Computed values

| Formula | Symmetry | Functional | Result |
|---|---|---|---|
| 2H-gallium(II) sulfide | - | r2SCAN+rVV10 | unit cell volume (Z = 4) 172.8 Å³ |
| zinc blende mercury selenide | #216 | PBE+D3(BJ) | unit cell volume (8 atoms) 236.7 Å³; volume per atom 29.59 Å³ |
| Zn2Sb2O7 | C2/c | HSE06 hybrid DFT | unit cell volume 637.6 Å³; number of formula units Z 4 |
| cotunnite-type zirconia | - | DFT (PBEsol) | unit cell volume (12 atoms) 119.3 Å³ |
| tetragonal Ba₂ClInO₃ | #129 | r2SCAN meta-GGA | unit cell volume 270.6 Å³; number of formula units Z 2 |
| orthorhombic CoReTi₄ | #65 | MACE-MPA-0 (machine-learned potential) | unit cell volume 181.1 Å³; number of formula units Z 2; volume per atom 15.09 Å³ |
| orthorhombic sodium perchlorate | #63 | r2SCAN+rVV10 | unit cell volume 305.8 Å³; number of formula units Z 4 |
| monoclinic CoN₃Ra | #12 | r2SCAN meta-GGA | unit cell volume (Z = 4) 395.3 Å³ |
| orthorhombic BiMg₁₄Si | #38 | r2SCAN meta-GGA | unit cell volume (32 atoms) 718.1 Å³ |
| monoclinic Br₁₀ClIRb₁₂ | #12 | r2SCAN meta-GGA | unit cell volume 1705 Å³; number of formula units Z 2 |
| rhombohedral Be₂Cd₅S₇ | #160 | DFT (PBEsol) | unit cell volume (hexagonal axes, Z = 3) 908.6 Å³ |
| trigonal HgPbTe₃Zn | #156 | PET-OMAD-S (machine-learned potential) | unit cell volume 211.7 Å³; number of atoms in the cell 6; volume per atom 35.29 Å³ |
| hexagonal CrSiZr | #189 | r2SCAN meta-GGA | unit cell volume (9 atoms) 145.3 Å³; volume per atom 16.14 Å³ |
| HgGaSbTe | Pmn21 | r2SCAN+rVV10 | unit cell volume 250.4 Å³; number of formula units Z 2; volume per atom 31.30 Å³ |
| orthorhombic ordered ScGa₀.₅Al₀.₅ | #51 | DFT (PBEsol) | unit cell volume 147.4 Å³; number of atoms in the cell 8 |
| rhombohedral AuClO₂Sr₂ | #166 | r2SCAN meta-GGA | unit cell volume (hexagonal axes, Z = 3) 398.9 Å³ |